At the r²SCAN+U shifted to the HSE06 gap level, LiLa₂FeO₆ (space group No. 148) shows a refractive index at 589 nm (across c) of 2.70 and a refractive index at 589 nm (along c) of 2.68.
At the r²SCAN shifted to the HSE06 gap level, K₂Cd₂PoO₆ (space group No. 12) shows a refractive index at 589 nm (perpendicular to the ab plane) of 1.88, a refractive index at 589 nm (along a) of 1.98 and a refractive index at 589 nm (along b) of 1.99.
According to r²SCAN shifted to the HSE06 gap+SOC, Li₇AuN₂ (space group No. 65) has a refractive index at 589 nm (along a) of 4.06, a refractive index at 589 nm (along b) of 4.29 and a refractive index at 589 nm (along c) of 3.17.
According to r²SCAN+rVV10 shifted to the HSE06 gap, C₄H₁₈B₁₂ (space group No. 15) has a refractive index at 589 nm (nearly perpendicular to the ab plane) of 1.79, a refractive index at 589 nm (at 6° from a) of 1.82 and a refractive index at 589 nm (along b) of 1.83.
At the r²SCAN shifted to the HSE06 gap level, LaV₂O₆(IO₃) (space group No. 57) shows a refractive index at 589 nm (along a) of 2.15, a refractive index at 589 nm (along b) of 2.18 and a refractive index at 589 nm (along c) of 2.10.
According to r²SCAN+rVV10 shifted to the HSE06 gap, C4H20MnN4Te2 (space group C2/c) has a refractive index at 589 nm (along b) of 1.86, a refractive index at 589 nm (at 47° from c) of 1.91 and a refractive index at 589 nm (at 27° from a) of 2.05.
At the r²SCAN+rVV10 shifted to the HSE06 gap level, C₃₆H₃₆Fe₂O₂S₂Sn (space group No. 1) shows a refractive index at 589 nm (at 51° from c) of 1.75, a refractive index at 589 nm (at 41° from b) of 1.85 and a refractive index at 589 nm (at 19° from a) of 1.90.